First-principles data

[DFT-r2SCAN] Th2H2Se3 in Immm, orthorhombic: energy above the hull (EAH) = 38 meV atom⁻¹, cohesive energy E_c = 4.96 eV/atom, density = 8.17 g/cm3, formation energy with SOC = -1.516 eV/atom
[DFT-r2SCAN] ZrPd3 in Pm-3m, cubic, (111) slab: workfunction = 4.71 eV
[DFT-HSE06] YInTe3 in R3m, rhombohedral: theoretical energy band gap = 0.64 eV
[r2SCAN+U] BaCaVO(PO4)2 in P21/c, monoclinic: occupation n_5p per Ba atom = 6.0, centre of gravity of the occupied Ba 5p states with respect to the top of the valence band = -11.39 eV, occupation n_3d per V atom = 3.0, centre of gravity of the occupied V 3d states with respect to the top of the valence band = -3.29 eV, occupation n_3p per P atom = 1.0, centre of gravity of the occupied P 3p states with respect to the top of the valence band = -6.04 eV
[DFT-r2SCAN] Co2Pd5Pt4 in P2/m, monoclinic: mean atoms-in-molecules (AIM) basin volume for Co = 9.7 Å^3, mean atoms-in-molecules (AIM) basin volume for Pd = 15.0 Å^3, mean atoms-in-molecules (AIM) basin volume for Pt = 16.9 Å^3
[DFT (LDA)] Pd2Ni6N, (111) film, about 8 Å thick (on the ordered crystal's own axes): N(E) within ~0.2 eV of E_F = 1.467 states/eV per atom
[r2SCAN+rVV10 with HSE06 band edges] YGaS3 in Ama2, orthorhombic, H interstitial, in the growth regime where the defect forms most readily: formation energy ΔE_f with the Fermi level at the center of the bandgap = 0.91 eV
[DFT-r2SCAN] Mg8Ag in I4/mmm, tetragonal: N_4d(E_F) of Ag in states/(eV·Ag atom) = 0.036
[BEEF-vdW] Pd4Au in Fmmm: N(E) within ~0.4 eV of E_F = 1.546 states/eV per atom
[SevenNet-0 (machine-learned potential)] Li3AuTe2 in I4132, cubic: Hill shear modulus = 5.36 GPa, Hill Young's modulus E_H = 13.88 GPa, C11 = 12.87 GPa, C12 = 10.50 GPa, C44 = 12.74 GPa, Poisson's ratio ν_H in the Hill approximation = 0.295
[DFT-r2SCAN] Ag3Ga5 in Pmm2, orthorhombic: occupation n_4d per Ag atom = 9.8, centroid of the occupied Ag 4d PDOS (E_F = 0) = -5.26 eV, occupation n_4s per Ga atom = 1.3, centroid of the occupied Ga 4s PDOS (E_F = 0) = -5.58 eV, occupation n_4p per Ga atom = 2.0, centroid of the occupied Ga 4p PDOS (E_F = 0) = -4.26 eV
[DFT-r2SCAN] Y4Rh2In5 in P2/m, monoclinic: electric field gradient V_zz at Rh = 12.4 ×10²¹ V/m², (V_xx − V_yy)/V_zz at the Rh site = 0.54
[DFT-PBEsol] ordered BaW0.5Mo0.5O4 in I-4, tetragonal: Hill shear modulus = 25.27 GPa, Hill Young's modulus E_H = 66.88 GPa, C11 = 97.62 GPa, C12 = 57.58 GPa, C13 = 44.59 GPa, C33 = 84.05 GPa
[DFT-r2SCAN] EuRuRhGe2 in I-4m2, tetragonal: ρλ product along the least favorable axis = 20.2 ×10⁻¹⁶ Ω m², spin polarisation of the current = -20 %
[DFT-r2SCAN] V3Pd5 in Cmmm: average volume per atom = 14.6 Å³ per atom
[r2SCAN+rVV10 with HSE06 band edges] Ga4GeSb2Te in I-42m, tetragonal, Cr at the Ga position, in the growth regime where the defect forms most readily: formation energy ΔE_f with the Fermi level at the center of the bandgap = 1.64 eV